DFT results

SrHf(BO$_{3}$)$_{2}$ (R$\bar{3}$, rhombohedral) by r2SCAN meta-GGA -> m$_{e}$* 1.60 m₀